Calculated properties

Formula; Symmetry; Functional; Result
MgV4O10; P-1; r2SCAN+U; "nearest neighbours (V–O) 1.62 Å; nearest neighbours (Mg–O) 2.06 Å"
C15H11FN2O3S; P-1; r2SCAN+rVV10; "nearest neighbours (H–N) 1.01 Å; nearest neighbours (C–H) 1.08 Å; nearest neighbours (C–N) 1.33 Å; nearest neighbours (C–F) 1.34 Å; nearest neighbours (C–C) 1.36 Å; nearest neighbours (C–O) 1.41 Å"
Mg4AgZn2; R-3m; r2SCAN; "nearest neighbours (Mg–Zn) 2.76 Å; nearest neighbours (Mg–Ag) 2.84 Å"
Co3Pt; Imm2; r2SCAN; "nearest neighbours (Co–Co) 2.51 Å; nearest neighbours (Co–Pt) 2.54 Å"
BiCuW2O8; P-1; r2SCAN; "nearest neighbours (W–O) 1.77 Å; nearest neighbours (Cu–O) 1.84 Å; nearest neighbours (Bi–O) 2.35 Å"
LaCoNi; Imma; r2SCAN; "nearest neighbours (Co–Ni) 2.29 Å; nearest neighbours (La–Ni) 3.10 Å"
LaIrCu; Imma; r2SCAN; "nearest neighbours (Cu–Cu) 2.51 Å; nearest neighbours (Ir–Cu) 2.71 Å; nearest neighbours (La–Ir) 3.04 Å"
NdYS3; Pnma; r2SCAN; "nearest neighbours (Y–S) 2.74 Å; nearest neighbours (Nd–S) 2.82 Å"
C6H4IN3; Cmce; r2SCAN+rVV10; "nearest neighbours (H–N) 1.02 Å; nearest neighbours (C–H) 1.09 Å; nearest neighbours (C–C) 1.22 Å; nearest neighbours (C–N) 1.32 Å; nearest neighbours (C–I) 1.98 Å"
Zr7In3; C2/m; r2SCAN; "nearest neighbours (Zr–In) 3.09 Å; nearest neighbours (Zr–Zr) 3.10 Å"
MgFeF4; Cmmm; r2SCAN+U; "nearest neighbours (Mg–F) 1.96 Å; nearest neighbours (Fe–F) 2.03 Å"
MnPtAu2; I4/mmm; r2SCAN; "nearest neighbours (Mn–Pt) 2.71 Å; nearest neighbours (Pt–Au) 2.84 Å; nearest neighbours (Au–Au) 2.85 Å"
La7Pd2Zn; P4/mbm; r2SCAN; "nearest neighbours (La–Pd) 3.03 Å; nearest neighbours (La–Zn) 3.24 Å"
Y3Mg3Pd2Au; P-62m; r2SCAN; "nearest neighbours (Mg–Au) 2.76 Å; nearest neighbours (Mg–Pd) 2.85 Å; nearest neighbours (Y–Pd) 3.05 Å"
Ba2AgAs; Fm-3m; r2SCAN+rVV10; "nearest neighbours (Ba–Ag) 3.45 Å; nearest neighbours (Ba–As) 3.45 Å"
Na2Pd3In; R-3m; r2SCAN; "nearest neighbours (Pd–In) 2.69 Å; nearest neighbours (Na–Na) 3.10 Å"
6H-perovskite Ba3ZnIr2O9; -; r2SCAN; "nearest neighbours (Ir–O) 1.94 Å; nearest neighbours (Zn–O) 2.10 Å; nearest neighbours (Ba–O) 2.87 Å"
In2Al; I4/mcm; r2SCAN; "nearest neighbours (Al–Al) 2.79 Å; nearest neighbours (In–Al) 3.02 Å"
KNa4BiO5; C2/m; r2SCAN; "nearest neighbours (Bi–O) 2.10 Å; nearest neighbours (Na–O) 2.29 Å; nearest neighbours (K–O) 2.57 Å"
C8H12Cl6N6O2Sn; P-1; r2SCAN+rVV10; "nearest neighbours (N–H) 1.02 Å; nearest neighbours (C–H) 1.08 Å; nearest neighbours (C–O) 1.22 Å; nearest neighbours (C–N) 1.32 Å; nearest neighbours (H–Cl) 2.20 Å; nearest neighbours (Sn–Cl) 2.44 Å"
MgCd3O4; Cmmm; r2SCAN; "nearest neighbours (Mg–O) 2.18 Å; nearest neighbours (Cd–O) 2.30 Å"
RbKSn2Sb2; P3m1; r2SCAN+rVV10; "nearest neighbours (Sn–Sb) 2.91 Å; nearest neighbours (K–Sb) 3.53 Å; nearest neighbours (Rb–Sb) 3.64 Å"
TlHg2PaCl6; Fm-3m; r2SCAN+rVV10; "nearest neighbours (Pa–Cl) 2.55 Å; nearest neighbours (Tl–Cl) 3.10 Å; nearest neighbours (Hg–Cl) 4.00 Å"
ScHf2Ir3; P4/mmm; r2SCAN; "nearest neighbours (Hf–Ir) 2.79 Å; nearest neighbours (Sc–Ir) 2.83 Å"
TaMoAs4; Cm; r2SCAN; "nearest neighbours (As–As) 2.47 Å; nearest neighbours (Mo–As) 2.59 Å; nearest neighbours (Ta–As) 2.65 Å"
Ba2ZnIrO6; Fm-3m; r2SCAN; "nearest neighbours (Ir–O) 1.94 Å; nearest neighbours (Zn–O) 2.11 Å; nearest neighbours (Ba–O) 2.86 Å"
Ce3Au3Sb4; I-43d; r2SCAN+rVV10; "nearest neighbours (Au–Sb) 2.83 Å; nearest neighbours (Ce–Au) 3.09 Å"
BaMoCl6; R-3; r2SCAN+U+rVV10; "nearest neighbours (Mo–Cl) 2.39 Å; nearest neighbours (Ba–Cl) 3.11 Å"
C7H3NF2; P-1; r2SCAN+rVV10; "nearest neighbours (C–H) 1.08 Å; nearest neighbours (C–N) 1.16 Å; nearest neighbours (C–F) 1.34 Å; nearest neighbours (C–C) 1.38 Å"
La6MgSn; P4/mmm; r2SCAN; "nearest neighbours (La–La) 3.56 Å; nearest neighbours (La–Sn) 3.56 Å; nearest neighbours (La–Mg) 3.60 Å"
Sc3PdGa2AlGe2; Amm2; r2SCAN; "nearest neighbours (Pd–Al) 2.55 Å; nearest neighbours (Al–Ge) 2.58 Å; nearest neighbours (Ga–Ge) 2.59 Å; nearest neighbours (Sc–Pd) 2.77 Å"
MnCo4Sn6; Cm; r2SCAN; "nearest neighbours (Co–Sn) 2.47 Å; nearest neighbours (Mn–Co) 2.79 Å"